Simulation summary

PBEsol gives RhNiCu₆ (space group P4/mmm, No. 123) a unit cell volume (Z = 1) of 92.11 Å³.